triclinic PaUO4Cl2 (P-1) | r²SCAN+rVV10 | density: 6.49 g cm⁻³ | E_compound − E_competing phases: -2 meV/atom | cohesive energy E_c: 6.62 eV/atom